| Formula | Symmetry | Case | Method | Calculated band gap [eV] |
|---|---|---|---|---|
| Zn4Si2O7(OH)2·H2O | Imm2 | - | GW (G0W0 from r2SCAN) | 6.55 |
| rhombohedral Hg2 Se1 Te1 | R3m | on the lattice of Cd2SeTe | DFT-PBE | 0.00 |
| hexagonal Ni1 P2 W1 | P6₃/mmc | - | DFT-r2SCAN | 0.00 |
| Nb3Re3Si2P | P-62m | - | DFT-PBE | 0.00 |